## CuAgB2S4 (I-4, tetragonal)
LDA results
remark: doubtful: it includes the strain energy of another functional's geometry
mixing energy relative to CuBS2 and AgBS2 in the I-42d structure: 28.43 meV atom⁻¹